{"formula": "hexagonal BaRh3Zn2", "sg": "P6/mmm", "xc": "r2SCAN", "electronic density of states at the Fermi level N(EF) [per eV per atom]": 0.72}